{"formula": "MoO₂", "sg": "Pnma, #62", "xc": "r2SCAN meta-GGA", "K0 [GPa]": 216}
{"formula": "V₆CoPd", "sg": "Pm3̄, #200", "xc": "r2SCAN meta-GGA", "K0 [GPa]": 211}
{"formula": "YNiB₂", "sg": "Amm2, #38", "xc": "r2SCAN meta-GGA", "K0 [GPa]": 135}
{"formula": "YAgP₂Se₆", "sg": "P3̄1c, #163", "xc": "r2SCAN+rVV10", "K0 [GPa]": 26}
{"formula": "Y₄NiSe₃", "sg": "Cmmm, #65", "xc": "r2SCAN meta-GGA", "K0 [GPa]": 72}
{"formula": "ZnAl₂SiN₄", "sg": "I4̄2m, #121", "xc": "GGA-PBEsol", "K0 [GPa]": 206}
{"formula": "La3CuO6", "sg": "P2/m", "xc": "r2SCAN meta-GGA", "K0 [GPa]": 128}
{"formula": "ordered In₀.₂₅Ga₀.₅Al₀.₂₅As", "sg": "P4̄2m, #111", "xc": "HSE06 hybrid DFT", "remark": "doubtful: the result may have an error that comes from the set-up or the analysis", "K0 [GPa]": 76}
{"formula": "α-Sr₂Cu(BO₃)₂", "xc": "r2SCAN meta-GGA", "K0 [GPa]": 86}
{"formula": "Zr₃NbIn₂C₂", "sg": "P3m1, #156", "xc": "r2SCAN meta-GGA", "K0 [GPa]": 133}
{"formula": "Bi₄VTe₇", "sg": "P3̄m1, #164", "xc": "r2SCAN+rVV10", "K0 [GPa]": 32}
{"formula": "Ba2Ni2As2N", "sg": "C2/m", "xc": "r2SCAN meta-GGA", "K0 [GPa]": 62}
{"formula": "Ti2Mo2Rh", "sg": "I4/mmm", "xc": "r2SCAN meta-GGA", "K0 [GPa]": 213}
{"formula": "LaYSc₆", "sg": "P6̄m2, #187", "xc": "r2SCAN meta-GGA", "K0 [GPa]": 47}
{"formula": "Cu2MgO4", "sg": "Fd-3m", "xc": "r2SCAN+U", "K0 [GPa]": 171}
{"formula": "K₂Mg₂PBi", "sg": "P4mm, #99", "xc": "GGA-PBEsol", "K0 [GPa]": 26}